Calculated properties

Within r²SCAN+U, MnAl2SiO6 [C2, #5] is found to have an E_f of -3.00 eV per atom.
Within r²SCAN+rVV10, NaSn2S [R-3m, #166] is found to have an E_f of -0.59 eV per atom.
Within r2SCAN, K2Si2O5 [R3, #146] is found to have an E_f of -2.71 eV per atom. When K2Si2O5 (phase not stated) is measured, the formation enthalpy is -2508.7 kJ/mol (298 K).
AgBI4 [I-4] was studied in r²SCAN+rVV10, where its E_f equals -0.13 eV per atom.
CsYCdTe3 [Cmcm, #63] was studied in r²SCAN+rVV10, where its E_f equals -1.31 eV per atom.
Within HSE06, Bi(HF2)3 [Pm-3, #200] is found to have an E_f of -1.90 eV per atom.
RbIrP [P4/nmm, #129] was studied in vdW-DF3-opt2, where its E_f equals -0.52 eV per atom.
TlAlF4 [I4/mcm, #140] was studied in r2SCAN, where its E_f equals -3.25 eV per atom.
HfAu2Ga [Fm-3m, #225] was studied in PBEsol, where its E_f equals -0.44 eV per atom.
Within PBE, RhPd7 [Fm-3m] is found to have an E_f of 0.04 eV per atom.
Within r²SCAN+rVV10, La3Mo4O16F [P-1, #2] is found to have an E_f of -2.85 eV per atom.
ordered ZnS0.25Se0.25Te0.5 [Pm, #6] was studied in AM05, where its E_f equals -0.43 eV per atom.
Within r²SCAN+rVV10, Cd2(BF4)As [P2_12_12_1, #19] is found to have an E_f of -2.08 eV per atom.
Within r2SCAN, CuPt-type PtAg is found to have an E_f of -0.08 eV per atom.
Within r2SCAN, AlAsF6 [R-3] is found to have an E_f of -2.88 eV per atom.
Within r²SCAN+U, Na2Mn2As2O7(AsO4) [P1, #1] is found to have an E_f of -1.75 eV per atom.
Li2BeSi [R-3m, #166] was studied in r2SCAN, where its E_f equals -0.17 eV per atom.
CaMnAs [P4/nmm, #129] was studied in r2SCAN, where its E_f equals -0.82 eV per atom.
Within r2SCAN, ScHf2Sb [I-4] is found to have an E_f of -0.53 eV per atom.
Within r²SCAN+U, BaLaCoO4 [P2_1, #4] is found to have an E_f of -2.65 eV per atom.
Li2V3O7 [P1, #1] was studied in HSE06, where its E_f equals -2.50 eV per atom.
Within r²SCAN+rVV10, Ba2ZnAs2 [Ibam, #72] is found to have an E_f of -1.17 eV per atom.
L12 NbIr3 was studied in optB88-vdW, where its E_f equals -0.61 eV per atom.
Within WC, Hf2ZrTaN4 [I-4m2, #119] is found to have an E_f of -1.96 eV per atom.